{"compound": "S1 Se3 Zr6", "space_group": "Amm2", "method": "r2SCAN+D3(BJ)", "mean distance from S to its 5 nearest neighbours [Å]": 2.651}